DFT results

[r2SCAN+rVV10 shifted to the HSE06 gap] Er2CI2 (P-3m1): refractive index at long wavelengths = 2.78, electronic permittivity = 7.74, refractive index at 589 nm = 2.71, birefringence at long wavelengths = 0.291, birefringence at 589 nm = 0.127, onset of direct absorption at 1 per μm = 1.62 eV
[r2SCAN+rVV10 shifted to the HSE06 gap] Hg1 Na4 Sb2 (R-3m): refractive index at long wavelengths = 2.65, electronic permittivity = 7.03, refractive index at 589 nm = 3.41, birefringence at long wavelengths = 0.953, birefringence at 589 nm = 2.006, onset of direct absorption at 1 per μm = 1.82 eV